Ni5ZrSc4 (P4/mmm, tetragonal) was studied in DFT-r2SCAN, where its wavelength of the reflectance dip equals 480 nm and its reflectance at the dip equals 36 %. Within DFT-r2SCAN, Fe3MoV4 (Pmmm, orthorhombic) is found to have a wavelength of the reflectance dip of 600 nm and a reflectance at the dip of 54 %. ZnRhHo (Pnma, orthorhombic) was studied in DFT-r2SCAN, where its wavelength of the reflectance dip equals 430 nm and its reflectance at the dip equals 54 %. AuPdZr2 (P4/mmm, tetragonal) was studied in DFT-r2SCAN, where its wavelength of the reflectance dip equals 390 nm and its reflectance at the dip equals 33 %. PdCo2Ta2 (P4/mbm, tetragonal) was studied in DFT-r2SCAN, where its wavelength of the reflectance dip equals 510 nm and its reflectance at the dip equals 50 %. Within DFT-r2SCAN, Ca4Ge5Si2 (P2/m) is found to have a wavelength of the reflectance dip of 630 nm and a reflectance at the dip of 45 %. Within DFT-r2SCAN, Rh2ZrLa (P4/mmm, tetragonal) is found to have a wavelength of the reflectance dip of 440 nm and a reflectance at the dip of 40 %. Within DFT-r2SCAN, IrNiW2 (Pmm2, orthorhombic) is found to have a wavelength of the reflectance dip of 490 nm and a reflectance at the dip of 53 %. NiNb2Te6 (C2/m, monoclinic) was studied in r2SCAN+rVV10, where its wavelength of the reflectance dip equals 530 nm and its reflectance at the dip equals 38 %. Within DFT-r2SCAN, Ir6MnV (P4/mmm, tetragonal) is found to have a wavelength of the reflectance dip of 720 nm and a reflectance at the dip of 67 %. In7Te (Fm-3m, cubic) was studied in DFT-r2SCAN, where its wavelength of the reflectance dip equals 660 nm and its reflectance at the dip equals 74 %. Ca2ZnSn (Amm2) was studied in DFT-r2SCAN, where its wavelength of the reflectance dip equals 540 nm and its reflectance at the dip equals 37 %. Sr2Ge2Si (C2/m) was studied in DFT-r2SCAN, where its wavelength of the reflectance dip equals 700 nm and its reflectance at the dip equals 37 %. La2YCBi (P4/mmm, tetragonal) was studied in r2SCAN+rVV10, where its wavelength of the reflectance dip equals 560 nm and its reflectance at the dip equals 26 %. Within DFT-r2SCAN, RuNiHfSc (F-43m, cubic) is found to have a wavelength of the reflectance dip of 470 nm and a reflectance at the dip of 40 %. AlCu2GeTe4 (I-42m, tetragonal) was studied in r2SCAN+rVV10, where its wavelength of the reflectance dip equals 610 nm and its reflectance at the dip equals 27 %. Ir4RuSc5 (P4/mmm, tetragonal) was studied in DFT-r2SCAN, where its wavelength of the reflectance dip equals 440 nm and its reflectance at the dip equals 33 %. Within DFT-r2SCAN, Rh3ZnC (Pm-3m) is found to have a wavelength of the reflectance dip of 470 nm and a reflectance at the dip of 49 %. Ga6ZnRh5 (Immm, orthorhombic) was studied in DFT-r2SCAN, where its wavelength of the reflectance dip equals 580 nm and its reflectance at the dip equals 45 %. Within DFT-r2SCAN, GaIr2Mn4Si (P-4m2, tetragonal) is found to have a wavelength of the reflectance dip of 560 nm and a reflectance at the dip of 49 %. SrNiZn2Ga (P4/mmm) was studied in DFT-r2SCAN, where its wavelength of the reflectance dip equals 740 nm and its reflectance at the dip equals 42 %. Al8Mg3La (P3m1, trigonal) was studied in DFT-r2SCAN, where its wavelength of the reflectance dip equals 630 nm and its reflectance at the dip equals 74 %. Within DFT-r2SCAN, NiLa2P2 (P63/mmc, hexagonal) is found to have a wavelength of the reflectance dip of 410 nm and a reflectance at the dip of 30 %. Within r2SCAN+rVV10, Tl2AcO (P4/nmm, tetragonal) is found to have a wavelength of the reflectance dip of 460 nm and a reflectance at the dip of 50 %. Within DFT-r2SCAN, GaIrRuZr (F-43m, cubic) is found to have a wavelength of the reflectance dip of 480 nm and a reflectance at the dip of 42 %. Pt2Ca2Sr (Cmc21, orthorhombic) was studied in DFT-r2SCAN, where its wavelength of the reflectance dip equals 440 nm and its reflectance at the dip equals 33 %. ZnIrScY (F-43m, cubic) was studied in DFT-r2SCAN, where its wavelength of the reflectance dip equals 540 nm and its reflectance at the dip equals 32 %. SrPd3B (Pm-3m) was studied in DFT-r2SCAN, where its wavelength of the reflectance dip equals 400 nm and its reflectance at the dip equals 31 %. C14 Laves phase DyMg2 (P63/mmc) was studied in DFT-r2SCAN, where its wavelength of the reflectance dip equals 550 nm and its reflectance at the dip equals 47 %. Sr2LaSe3 (C2/m) was studied in r2SCAN+rVV10, where its wavelength of the reflectance dip equals 750 nm and its reflectance at the dip equals 7 %. NbMoRhPt (Pmmm) was studied in DFT-r2SCAN, where its wavelength of the reflectance dip equals 690 nm and its reflectance at the dip equals 60 %. In5GaSn4 (P4/mmm) was studied in DFT-r2SCAN, where its wavelength of the reflectance dip equals 540 nm and its reflectance at the dip equals 82 %.